First-principles data

crystal & symmetry & method & result \\
\hline
PdTi$_2$S$_4$ & #12 & r²SCAN & resistivity temperature coefficient α at 300 K 0.38 % per K; specific electrical resistance at 77 K 12 micro-ohm cm; 8 nm wire resistivity at 300 K along the best of three axes 130 micro-ohm cm; current-weighted electron mean free path at 300 K 6.3 nm; τ$_{Drude}$ (300 K) 15 fs; electronic thermal conductivity from the Wiedemann–Franz law at 300 K 8.8 W m⁻¹ K⁻¹ \\
TaGa3 & I4/mmm & PBEsol + spin-orbit coupling & resistivity temperature coefficient α at 300 K 0.36 % per K; specific electrical resistance at 77 K 6.4 micro-ohm cm; 8 nm wire resistivity at 300 K along the best of three axes 94 micro-ohm cm; current-weighted electron mean free path at 300 K 16 nm; τ$_{Drude}$ (300 K) 26 fs; electronic thermal conductivity from the Wiedemann–Franz law at 300 K 19 W m⁻¹ K⁻¹ \\
CuAl2-type Ta$_2$Ni & - & r²SCAN & resistivity temperature coefficient α at 300 K 0.36 % per K; specific electrical resistance at 77 K 6.9 micro-ohm cm; current-weighted electron mean free path at 300 K 3.1 nm; τ$_{Drude}$ (300 K) 7.7 fs; electronic thermal conductivity from the Wiedemann–Franz law at 300 K 18 W m⁻¹ K⁻¹; ħΩ_p 4.0 eV \\
SrMg$_2$Ag & #63 & r²SCAN & resistivity temperature coefficient α at 300 K 0.36 % per K; specific electrical resistance at 77 K 2.8 micro-ohm cm; 8 nm wire resistivity at 300 K along the best of three axes 26 micro-ohm cm; current-weighted electron mean free path at 300 K 12 nm; τ$_{Drude}$ (300 K) 15 fs; electronic thermal conductivity from the Wiedemann–Franz law at 300 K 46 W m⁻¹ K⁻¹ \\